Calculated properties

We ran DFT-PBEsol on Fe3Ge5HfMn3Si (space group P2, No. 3) (remark: another spin order may be lower) and found that its total magnetic moment is 9.41 μB per formula unit.

When AsTi (space group P-6m2, No. 187) is calculated with DFT (LDA) (remark: another spin order may be lower), the net moment is 0.64 μB/formula unit.

We ran DFT (r2SCAN) on CoMn2Si3 (space group P21, No. 4) (remark: the magnetic order is undecided) and found that its total magnetic moment per formula unit is 0.00 μB.

When AsKMn (space group P4/nmm, No. 129) is calculated with DFT (r2SCAN), the total spin moment is 0.00 μB per formula unit.

When Ni3O6Te (space group R3, No. 146) is calculated with B3LYP (remark: in its own antiferromagnetic order), the total magnetic moment is 0.00 μB/formula unit.

We ran DFT (r2SCAN) on Co3NiPd2Sn2 (space group P-4m2, No. 115) (remark: another spin order may be lower) and found that its magnetic moment per formula unit is 5.36 μB.

We ran DFT (r2SCAN) on Co13Ni16 (space group I-43m, No. 217) and found that its magnetic moment is 35.32 μB/formula unit.

We ran DFT (r2SCAN) on EuPo (space group Fm-3m, No. 225) and found that its magnetic moment is 7.0 μB/formula unit.

When CoFePd (space group P3m1, No. 156) is calculated with DFT-PBE (remark: another spin order may be lower), the total magnetic moment is 4.72 μB per formula unit.

We ran r²SCAN+rVV10 on AgBi3Sn2 (space group P-3m1, No. 164) and found that its magnetic moment is 0.00 μB/formula unit.

When FeH2Nb2 (space group I4/mmm, No. 139) is calculated with DFT (r2SCAN), the total magnetic moment per formula unit is 0.00 μB.

We ran DFT (r2SCAN) on AlGe2Rh2 (space group P-3m1, No. 164) and found that its net moment is 0.00 μB/formula unit.

We ran DFT (r2SCAN) on AuCoSn2 (space group P-3m1, No. 164) and found that its net moment per formula unit is 0.00 μB.

When NiRhBi2 (space group P-3m1) is calculated with DFT (r2SCAN), the total magnetic moment per formula unit is 0.00 μB.

When CoFeSb4O12 (space group Cmmm) is calculated with r²SCAN+U, the total magnetic moment per formula unit is 0.00 μB.

We ran DFT (r2SCAN) on Br4Cl2IrK2 (space group I4/mmm, No. 139) (remark: another spin order may be lower) and found that its magnetic moment is 1.00 μB/formula unit.

We ran DFT (r2SCAN) on PSc2 (space group R-3m, No. 166) and found that its magnetic moment is 0.00 μB/formula unit.

When Ge2SSe (space group Pmn21, No. 31) is calculated with r²SCAN+rVV10, the total magnetic moment is 0.00 μB/formula unit.

We ran DFT-PBEsol on FePt3Zr2 (space group R-3m, No. 166) (remark: another spin order may be lower) and found that its magnetic moment is 1.82 μB per formula unit.

When C3ReW2 (space group P-62c, No. 190) is calculated with DFT-PBEsol, the magnetic moment is 0.00 μB per formula unit.

We ran DFT (r2SCAN) on Cu7Ge3 (space group C2/m, No. 12) and found that its magnetic moment is 0.00 μB per formula unit.

When Ga2Se4Sr (space group P4/nbm, No. 125) is calculated with DFT-PBE, the net moment is 0.00 μB/formula unit.

We ran vdW-DF-cx on NbRuMo4 (space group Cmm2) and found that its magnetic moment is 0.36 μB/formula unit.

We ran DFT (r2SCAN) on Be2Bi2Si2Zr3 (space group P-3m1, No. 164) and found that its total magnetic moment is 0.00 μB per formula unit.

We ran r²SCANh on LiNbO3-type ZnTiO3 (space group R3c) and found that its total magnetic moment per formula unit is 0.00 μB.

When YZn12 (space group I4/mmm, No. 139) is calculated with DFT-PBE, the net magnetic moment is 0.00 μB per formula unit.

We ran vdW-DF2 on orthorhombic perovskite F3MnNa (remark: in its own antiferromagnetic order) and found that its net magnetic moment is 0.00 μB per formula unit.

We ran DFT (r2SCAN) on Ga4O12P2Zn (space group I-4, No. 82) and found that its total magnetic moment is 0.00 μB per formula unit.

When MgPd2Y (space group Fm-3m, No. 225) is calculated with DFT (r2SCAN), the total spin moment is 0.00 μB/formula unit.

We ran optB86b-vdW on Pb2IBrF2 (space group P4/nmm) and found that its total magnetic moment per formula unit is 0.00 μB.

We ran DFT (r2SCAN) on CSnTi3 (space group Cmcm, No. 63) and found that its magnetic moment is 0.00 μB/formula unit.

We ran DFT (r2SCAN) on F6NiRb3 (space group P-1, No. 2) (remark: another spin order may be lower) and found that its magnetic moment is 1.0 μB per formula unit.